Simulation summary

r²SCAN+U run on rhodonite (MnSiO3) [P-1] (remark: without LO-TO splitting) finished: highest phonon wavenumber at q = 0 (without LO–TO splitting) = 1131 cm^-1